| Compound | Space group | Functional | Constant-volume heat capacity at 50 K [J/(mol K)] | Constant-volume heat capacity at 100 K [J/(mol K)] | Constant-volume heat capacity at 200 K [J/(mol K)] | Constant-volume heat capacity at 298 K [J/(mol K)] | Constant-volume heat capacity at 600 K [J/(mol K)] | Constant-volume heat capacity at 1000 K [J/(mol K)] |
|---|---|---|---|---|---|---|---|---|
| Sr₂Ti₇O₁₆ | R3̄, #148 | DFT-r2SCAN | 45 | 160 | 360 | 468 | 575 | 605 |
| cryolite-type trisodium hexafluorochromate (Na3CrF6) | - | r2SCAN+U | 41 | 107 | 182 | 213 | 239 | 246 |
| CaLa₂ZrO₆ | R3, #146 | DFT-r2SCAN | 37 | 94 | 171 | 206 | 237 | 245 |
| AgIrF₅ | C2/c, #15 | DFT-r2SCAN | 46.2 | 84.7 | 126.7 | 146.3 | 165.9 | 171.5 |